Calculated properties

1. Ag3P11 [Cm], electrons: r2SCAN + SOC (remark: The undoped crystal's own electrons and holes change the coefficient by 10 μV/K or more up to 10¹⁸ per cm³ at 900 K, and the second set's often at heavier doping and lower temperature too. Those values hang on the gap, and on giving electrons and holes the same relaxation time. r2SCAN usually makes a gap too narrow. HSE06 gives these bands a gap of 1.44 eV) Seebeck coefficient (1e+18 cm⁻³ doping, 900 K) -546 μV K⁻¹, Seebeck coefficient (1e+19 cm⁻³ doping, 900 K) -504 μV K⁻¹, Seebeck coefficient (1e+20 cm⁻³ doping, 900 K) -309 μV K⁻¹, Seebeck coefficient (1e+21 cm⁻³ doping, 900 K) -126 μV K⁻¹
2. La₃Al₅O₁₂ garnet: r2SCAN shifted to the HSE06 gap n∞ 1.84, high-frequency relative permittivity 3.38, real part of the complex refractive index at 589 nm 1.86, Abbe's number 57, direct-transition absorption onset at α = 1 × 10⁴ cm⁻¹ 5.89 eV, computed optical absorption onset relative to Eg 0.69 eV
3. intermetallic ScNbSn [No. 129], in the unit cell of ScNbGe: HSE06 hybrid DFT computed Eg 0.00 eV
4. intermetallic TaNbCrFe [No. 216]: r2SCAN meta-GGA interband ε2 at 0.5 eV 63, interband ε2 at 0.75 eV 60, interband ε2 at 1 eV 53, interband ε2 at 1.25 eV 37, interband ε2 at 1.5 eV 37, interband ε2 at 2 eV 44
5. calcium manganese oxide Ca₂Mn₂O₇ [No. 2]: HSE06 hybrid DFT magnitude of the largest Mn magnetic moment within atomic spheres 1.65 μ_B
6. intermetallic La₂ScGa₂ [No. 12]: r2SCAN meta-GGA (remark: metallic, and in good metals electrons carry most of the heat) ratio of bulk modulus to shear modulus 1.95, longitudinal elastic wave velocity (vl) 3.88 km s⁻¹, transverse sound velocity 2.14 km s⁻¹, vm 2.39 km s⁻¹, Debye temperature 236 K, lower limit of lattice thermal conductivity 0.50 W/(m·K)
7. NdZn11 [I41/amd]: r2SCAN meta-GGA bulk modulus 95 GPa
8. intermetallic Ru₂PdGa₃ [No. 65]: r2SCAN meta-GGA modulus of rigidity (G) 93.7 GPa, Young's modulus 244 GPa, Poisson ratio (ν) 0.30, ρ_calc 10.4 g/cm3, bulk modulus −V(∂P/∂V) 204 GPa, universal anisotropy 0.05
9. potassium gold bromide KAuBr₃ [No. 221]: r2SCAN meta-GGA bulk modulus 37 GPa
10. sodium gold bromide Na₄AuBr₃ [No. 65]: HSE06 hybrid DFT (remark: without LO-TO splitting) highest optical phonon frequency at Γ 197 1/cm
11. indium aluminum arsenide In₄AlAs₅ [No. 8], -1.5% isotropic strain within the (100) plane: HSE06 hybrid DFT average volume per atom 26.7 A^3/atom
12. InSiSe₃ [No. 162]: r2SCAN+rVV10 bulk modulus 33 GPa
13. chromium manganese boride CrMnB₄ [No. 71]: r2SCAN meta-GGA plasma frequency 3.50 eV, vF,rms 3.65 ×10⁵ m/s, ρλ 15.9 ×10⁻¹⁶ Ω m², minimum plasma frequency 3.35 eV, maximum Drude plasma frequency 3.65 eV, figure of merit ρλ along the optimal transport axis 15.1 ×10⁻¹⁶ Ω m²
14. Y₂SiO₄(CO₃) [No. 2]: r2SCAN meta-GGA average phonon frequency of the Y atoms 186 1/cm, average phonon frequency of the Si atoms 593 1/cm, average phonon frequency of the C atoms 1017 1/cm, average phonon frequency of the O atoms 505 1/cm
15. cesium palladium chloride CsPd₂Cl₈ [No. 10]: r2SCAN+rVV10 real part of the dielectric constant at a wavelength of 633 nm 4.2, imaginary permittivity ε″ at 633 nm 4.3
16. VP₂H₈Br₆ [No. 87]: r2SCAN+rVV10 shifted to the HSE06 gap computed optical absorption onset relative to Eg 0.35 eV, direct-transition absorption onset at α = 10 × 10⁴ cm⁻¹ 2.34 eV, optical absorption coefficient for vertical transitions at a wavelength of 589 nm 0.90 per μm, ideal solar cell efficiency for a 0.5 μm thick absorber with direct absorption only 18.8 %